Crystal; Symmetry; System; Functional; Remark; Result
rhombohedral TlIn4I5; R-3m; In_I^{0} center (site 1 of 3), relative to the pure elements, supercell of 30 atoms; PET-OMat-S (machine-learned potential); -; E_f 2.7 eV
trigonal Co2AlGe2; P-3m1; -; DFT-r2SCAN; -; ρλ along the c-axis 21.54 10⁻¹⁶ Ω m²
orthorhombic Co2SbAs; Pmma; -; DFT-r2SCAN; -; volume per atom 15 A^3/atom
tetragonal AgHg2GaS4; I-42m; p-type conduction; r2SCAN + spin-orbit coupling; The undoped crystal's own electrons and holes change the coefficient by 10 μV/K or more up to 10¹⁸ per cm³ at 600 K and up to 10¹⁹ at 900 K, and the second set's often at heavier doping and lower temperature too. Those values, of which some even have their sign reversed, hang on the gap, and on giving electrons and holes the same relaxation time. r2SCAN usually makes a gap too narrow. HSE06 gives these bands a gap of 1.20 eV; "300 K Seebeck coefficient when doped to 1e+18 carriers per cubic centimeter 590 uV/K; 300 K Seebeck coefficient when doped to 1e+19 carriers per cubic centimeter 394 uV/K; 300 K Seebeck coefficient when doped to 1e+20 carriers per cubic centimeter 213 uV/K; 300 K Seebeck coefficient when doped to 1e+21 carriers per cubic centimeter 88 uV/K"
Zn10PbSn; I41/amd; (110) surface; DFT-r2SCAN; -; work function 4.0 eV
tetragonal NaAlS2; I-42d; -; DFT-r2SCAN; doubtful; hole effective mass mh* harmonically averaged over directions 0.806 mₑ
CrB-type YGe; -; under +3.6% shear between [010] and [100]; SevenNet-0 (machine-learned potential); -; lowest Γ-point phonon frequency excluding acoustic modes (imaginary reported as negative) 72.32 cm⁻¹
C7H7N13O7; P-1; -; r2SCAN+rVV10; -; enthalpy of formation -0.1 eV atom⁻¹
hexagonal BaCeN2; P63/mmc; -; DFT-r2SCAN; -; "electron polaron coupling constant α 1.16; polaron binding energy E_pol (electron) 66 meV; m*_pol (electron) 0.80 mₑ; Fröhlich polaron coupling constant for holes 1.35; stabilisation energy of the hole polaron 77 meV; polaronic hole mass 1.2 mₑ"
tetragonal InAl3P2As2; P-4m2; uniaxial [110] strain of +1%; DFT-HSE06; -; calculated direct band gap 2.014 eV
wurtzite AlN; P63mc; Sc on Al's site next to interstitial N; DFT-HSE06; -; "E(2+/1+) - E_VBM 0.56 eV; E_CBM - E(2+/1+) 5.04 eV; E(1+/0) - E_VBM 1.76 eV; E_CBM - E(1+/0) 3.84 eV; E(0/1−) - E_VBM 2.60 eV; E_CBM - E(0/1−) 3.00 eV"
rhombohedral In3GaO6; R-3; -; DFT-HSE06; -; "calculated smallest direct gap 3.08 eV; calculated SOC-corrected band gap 3.00 eV"
tetragonal WRh5Pt2; I4/mmm; -; DFT-r2SCAN; -; "L* 88; a* value -1; b* value 2; chroma C* 2"
orthorhombic Eu2SnS4; Pbam; -; DFT-r2SCAN; -; net spin moment 0.0 μ_B/atom
Pm-3m LaAlO3(110) on Fm-3m TaC(100); -; -; r2SCAN+rVV10; this method missed its lab check; electronic contribution to the film's out-of-plane dielectric constant 4.47
GaTeBr; Cmc21; -; r2SCAN+rVV10; -; "hole effective mass along the a axis 0.41 mₑ; effective mass of holes in the c direction 0.87 mₑ; m*h,b 2.8 mₑ"
trigonal Ca2YS3; P-3m1; uniaxial [0001] strain of +1.5%; DFT-PBEsol; -; calculated band gap 0.0 eV
hexagonal ZrI3; P63/mcm; -; PBEsol + spin-orbit coupling; -; phonon energy at 50% accumulation of the 77 K electrical resistivity 7.3 meV
Pd5Zn3; Cmmm; -; DFT-r2SCAN; -; compression modulus 163 GPa
trirutile Ta2VO6; -; gap: own, wavelength: 248, period: 100, width: 30, height: 150; r2SCAN, with independent particles; -; "film refractive index at 248 nm 2.99; k_film(248 nm) 0.77"
hexagonal Ca2Ni3Zn; P63/mmc; -; DFT-r2SCAN; -; (ρλ)_max (worst transport axis) 19.4 ×10⁻¹⁶ Ω m²
LuMoO4; C2/c; -; Boltzmann equation in r2SCAN; without scattering by spins; "anisotropy factor κ_lat(max)/κ_lat(min) at T = 300 K from the BTE with the r2SCAN meta-GGA 1.25; lattice thermal conductivity along the least conductive direction at 300 K (BTE, r2SCAN) 4.84 W/m-K; directionally averaged lattice contribution to the thermal conductivity at 300 K (DFT, r2SCAN) 5.51 W/m-K"
monoclinic RbCrP2SeS6; C2; -; r2SCAN+rVV10; -; "main component Vzz of the EFG tensor at Rb 3.20 ×10²¹ V/m²; EFG asymmetry parameter η at the Rb site 0.76; magnitude of CQ(Rb) 10.3 MHz; highest-frequency Rb NQR line 5.65 MHz; main component Vzz of the EFG tensor at Cr -0.59 ×10²¹ V/m²; EFG asymmetry parameter η at the Cr site 0.11"
orthorhombic CsRhAuGe2; F222; -; DFT-r2SCAN; -; "volumetric mass density 7.31 g/cm³; atomization energy per atom 3.71 eV atom⁻¹; density of states at the Fermi level 0.317 per eV per atom"